DFT results

According to r2SCAN, ZnBeSc(PO4)F4 (No. 119) has a conventional cell volume (24 atoms) of 245.5 Å³.